tetragonal Ca₆ZnMnO₈ [P4/mmm] | r2SCAN+U | total magnetic moment per atom: 0.0 μB/atom
α-diplatinum silicide | DFT-HSE06 | electronic density of states near the Fermi level (within about 0.4 eV): 0.220 states/eV per atom